First-principles data

crystal & space group & theory & highest polar longitudinal frequency [cm-1] \\
\hline
cubic YCu7O12 & Im-3 & r²SCAN and PBEsol+U & 632 \\
orthorhombic K2NiP2 & Cmcm & r²SCAN & 485 \\
monoclinic Mn2Ti3O8 & C2/m & r²SCAN+U and HSE06 & 758 \\
monoclinic Cu2Ga2TeSe3 & C2 & r²SCAN & 253 \\
monoclinic Sr5N2S2 & C2/m & r²SCAN and r²SCAN+rVV10 & 430 \\
inverse spinel Zn2SnO4 & Imma & r²SCAN & 667 \\
LT-TiPtGe & - & r²SCAN & 272 \\
hexagonal Cs3Mo2I9 & P6_3/mmc & r²SCAN+U+rVV10 and HSE06 & 207 \\
KGaS2 & C2/c & r²SCAN & 397 \\
trigonal BaCa2Bi2 & P-3m1 & r²SCAN and r²SCAN+rVV10 & 180 \\
Ca2ZnMoN4 & Pmn21 & r²SCAN & 900 \\
rhombohedral AgCrSe2 & R3m & r²SCAN and HSE06 & 272 \\
hexagonal LiClO4·3H2O & P6_3mc & r²SCAN and r²SCAN+rVV10 & 3753 \\
rhombohedral MnWF6 & R-3 & r²SCAN+U and HSE06 & 630 \\
orthorhombic Mg14NiAlO16 & Pmmm & r²SCAN+U and HSE06 & 797 \\
monoclinic Bi10Mo3O24 & C2 & r²SCAN & 906 \\
monoclinic Cu2VO3(AsO4) & Cm & r²SCAN and HSE06 & 1019 \\
CaMn2O6 & C2/m & r²SCAN+U and HSE06 & 774 \\
tetragonal C6H4MoN6O8Zn2 & I-42m & r²SCAN and r²SCAN+rVV10 & 3244 \\
monoclinic BaGa2TeO6 & C2/c & r²SCAN & 796 \\
delafossite-type NdCuO2 & - & r²SCAN & 710 \\
monoclinic SrP7 & P2_1/c & r²SCAN & 478 \\
rhombohedral KIn3Cr2O8(OH)6 & R-3m & r²SCAN & 3623 \\
rhombohedral ZnNiO2 & R-3m & r²SCAN+U and HSE06 & 578 \\
monoclinic AgAlSeS & Cc & r²SCAN & 477 \\
Ba3Cr2S6 & R-3c & r²SCAN and PBEsol+U & 329 \\
hexagonal K6MnS4 & P6_3mc & r²SCAN+rVV10 and HSE06 & 296 \\
orthorhombic Cs2PO3F & Pnma & r²SCAN & 1200 \\
Mg3Cr2O8 & C2221 & r²SCAN+U and HSE06 & 953 \\
tetragonal Ba2CuWO6 & I4/mmm & r²SCAN and HSE06 & 746 \\
RhSbP & P21/c & r²SCAN & 405 \\
rhombohedral NaSmTe2 & R-3m & r²SCAN and r²SCAN+rVV10 & 184 \\